DFT results

Q: What does HSE06 give for amorphous Ge39Si13Se48 (remark: a learned potential made the glass)?
A: The calculated bandgap without tail states is 1.867 eV.

Task: estimate the r²SCAN+rVV10 result for C4H6FKN2O6S in P-1.
Answer: elastic stiffness constant C45 -3.9 GPa, elastic stiffness constant C46 -0.8 GPa and elastic stiffness constant C56 1.3 GPa

Task: estimate the r2SCAN result for S5Sc7Sn in Cmcm, orthorhombic.
Answer: average QTAIM atomic volume of Sc 12.2 Å^3, average QTAIM atomic volume of Sn 39.0 Å^3 and average QTAIM atomic volume of S 24.8 Å^3

Task: estimate the r2SCAN result for Cu2GaAlSe2S2 in C2.
Answer: pressure dependence ∂νi/∂P of the highest-frequency vibration 7.8 cm-1/GPa, Gruneisen parameter of the highest phonon mode 1.47, γ_min for phonon modes with ω ≥ 50 cm-1 -1.0 and K 78 GPa